ordered BaGa3.5Al0.5 (P-4m2) | r2SCAN meta-GGA | barium 5d density of states at the Fermi energy per eV per barium atom 0.18 | gallium 4s density of states at the Fermi energy per eV per gallium atom 0.033 | gallium 4p density of states at the Fermi energy per eV per gallium atom 0.20 | aluminum 3p density of states at the Fermi energy per eV per aluminum atom 0.18
LaY4Al5 (P4/mmm) | r2SCAN meta-GGA | lanthanum 5d density of states at the Fermi energy per eV per lanthanum atom 0.42 | lanthanum 4f density of states at the Fermi energy per eV per lanthanum atom 0.12 | yttrium 4d density of states at the Fermi energy per eV per yttrium atom 0.38 | aluminum 3p density of states at the Fermi energy per eV per aluminum atom 0.17
CeAg2In Heusler compound | r2SCAN meta-GGA | cerium 5d density of states at the Fermi energy per eV per cerium atom 0.67 | cerium 4f density of states at the Fermi energy per eV per cerium atom 0.42 | silver 4d density of states at the Fermi energy per eV per silver atom 0.045 | indium 5s density of states at the Fermi energy per eV per indium atom 0.013 | indium 5p density of states at the Fermi energy per eV per indium atom 0.40
Zr2Ti3Ir (P6_3/mmc) | r2SCAN meta-GGA | zirconium 4d density of states at the Fermi energy per eV per zirconium atom 0.84 | titanium 3d density of states at the Fermi energy per eV per titanium atom 1.18 | iridium 5d density of states at the Fermi energy per eV per iridium atom 0.098
CoNiZnAl (F-43m) | r2SCAN meta-GGA | cobalt 3d density of states at the Fermi energy per eV per cobalt atom 0.36 | nickel 3d density of states at the Fermi energy per eV per nickel atom 0.26 | zinc 3d density of states at the Fermi energy per eV per zinc atom 0.014 | aluminum 3p density of states at the Fermi energy per eV per aluminum atom 0.21
Cs3In2Br7 (I4/mmm) | r²SCAN+rVV10 | indium 5s density of states at the Fermi energy per eV per indium atom 0.49 | indium 5p density of states at the Fermi energy per eV per indium atom 0.085 | bromine 4p density of states at the Fermi energy per eV per bromine atom 0.11
La2TiIr4Si3 (P-4m2) | r2SCAN meta-GGA | lanthanum 5d density of states at the Fermi energy per eV per lanthanum atom 0.57 | lanthanum 4f density of states at the Fermi energy per eV per lanthanum atom 0.085 | titanium 3d density of states at the Fermi energy per eV per titanium atom 0.99 | iridium 5d density of states at the Fermi energy per eV per iridium atom 0.25 | silicon 3p density of states at the Fermi energy per eV per silicon atom 0.30
Ir2CuSi (Fm-3m) | r2SCAN meta-GGA | iridium 5d density of states at the Fermi energy per eV per iridium atom 0.36 | copper 3d density of states at the Fermi energy per eV per copper atom 0.18 | silicon 3p density of states at the Fermi energy per eV per silicon atom 0.085
Zr6Co2Ga (Immm) | r2SCAN meta-GGA | zirconium 4d density of states at the Fermi energy per eV per zirconium atom 0.88 | cobalt 3d density of states at the Fermi energy per eV per cobalt atom 0.48 | gallium 4s density of states at the Fermi energy per eV per gallium atom 0.015 | gallium 4p density of states at the Fermi energy per eV per gallium atom 0.19
Ta4Zn5 (I4/mmm) | r2SCAN meta-GGA | tantalum 5d density of states at the Fermi energy per eV per tantalum atom 0.73 | zinc 3d density of states at the Fermi energy per eV per zinc atom 0.014
Mg8Ag6Sn (R-3) | r2SCAN meta-GGA | silver 4d density of states at the Fermi energy per eV per silver atom 0.027 | tin 5s density of states at the Fermi energy per eV per tin atom 0.049 | tin 5p density of states at the Fermi energy per eV per tin atom 0.49
ordered Cs1.5Na0.5UTe3 (C2/m) | r²SCAN+rVV10 | uranium 6d density of states at the Fermi energy per eV per uranium atom 0.058 | uranium 5f density of states at the Fermi energy per eV per uranium atom 0.88 | tellurium 5s density of states at the Fermi energy per eV per tellurium atom 0.004 | tellurium 5p density of states at the Fermi energy per eV per tellurium atom 0.058
Ca2PtZn (P21/m) | r2SCAN meta-GGA | calcium 3d density of states at the Fermi energy per eV per calcium atom 0.45 | platinum 5d density of states at the Fermi energy per eV per platinum atom 0.15 | zinc 3d density of states at the Fermi energy per eV per zinc atom 0.006
PdCu8 (I4/mmm) | r2SCAN meta-GGA | palladium 4d density of states at the Fermi energy per eV per palladium atom 0.16 | copper 3d density of states at the Fermi energy per eV per copper atom 0.098
La2ScCo9 (R-3m) | r2SCAN meta-GGA | lanthanum 5d density of states at the Fermi energy per eV per lanthanum atom 0.43 | lanthanum 4f density of states at the Fermi energy per eV per lanthanum atom 0.085 | scandium 3d density of states at the Fermi energy per eV per scandium atom 0.41 | cobalt 3d density of states at the Fermi energy per eV per cobalt atom 0.78
Y6SiTe5 (C2/m) | r²SCAN+rVV10 | yttrium 4d density of states at the Fermi energy per eV per yttrium atom 0.83 | silicon 3p density of states at the Fermi energy per eV per silicon atom 0.051 | tellurium 5s density of states at the Fermi energy per eV per tellurium atom 0.004 | tellurium 5p density of states at the Fermi energy per eV per tellurium atom 0.069
Sc12Co5Bi (Immm) | r2SCAN meta-GGA | scandium 3d density of states at the Fermi energy per eV per scandium atom 0.57 | cobalt 3d density of states at the Fermi energy per eV per cobalt atom 0.36 | bismuth 6s density of states at the Fermi energy per eV per bismuth atom 0.007 | bismuth 6p density of states at the Fermi energy per eV per bismuth atom 0.090
MnNi2RhN (P4/mmm) | r2SCAN meta-GGA | manganese 3d density of states at the Fermi energy per eV per manganese atom 0.37 | nickel 3d density of states at the Fermi energy per eV per nickel atom 0.76 | rhodium 4d density of states at the Fermi energy per eV per rhodium atom 0.96 | nitrogen 2p density of states at the Fermi energy per eV per nitrogen atom 0.26
Sc5Ir2Au2 (Cmce) | r2SCAN meta-GGA | scandium 3d density of states at the Fermi energy per eV per scandium atom 0.79 | iridium 5d density of states at the Fermi energy per eV per iridium atom 0.20 | gold 5d density of states at the Fermi energy per eV per gold atom 0.065
Ag2Cr3TaS8 (P222_1) | r2SCAN meta-GGA | silver 4d density of states at the Fermi energy per eV per silver atom 0.082 | chromium 3d density of states at the Fermi energy per eV per chromium atom 0.065 | tantalum 5d density of states at the Fermi energy per eV per tantalum atom 0.41 | sulfur 3p density of states at the Fermi energy per eV per sulfur atom 0.11
HfIrGa (P-62m) | r2SCAN meta-GGA | hafnium 5d density of states at the Fermi energy per eV per hafnium atom 0.29 | iridium 5d density of states at the Fermi energy per eV per iridium atom 0.33 | gallium 4s density of states at the Fermi energy per eV per gallium atom 0.012 | gallium 4p density of states at the Fermi energy per eV per gallium atom 0.22
MnRu (Pm-3m) | r2SCAN meta-GGA | manganese 3d density of states at the Fermi energy per eV per manganese atom 0.23 | ruthenium 4d density of states at the Fermi energy per eV per ruthenium atom 0.54
Y3Rh7P4 (C2/m) | r2SCAN meta-GGA | yttrium 4d density of states at the Fermi energy per eV per yttrium atom 0.40 | rhodium 4d density of states at the Fermi energy per eV per rhodium atom 0.69 | phosphorus 3p density of states at the Fermi energy per eV per phosphorus atom 0.39
Pt6Ga2B (Fm-3m) | r2SCAN meta-GGA | platinum 5d density of states at the Fermi energy per eV per platinum atom 0.47 | gallium 4s density of states at the Fermi energy per eV per gallium atom 0.039 | gallium 4p density of states at the Fermi energy per eV per gallium atom 0.42 | boron 2p density of states at the Fermi energy per eV per boron atom 0.22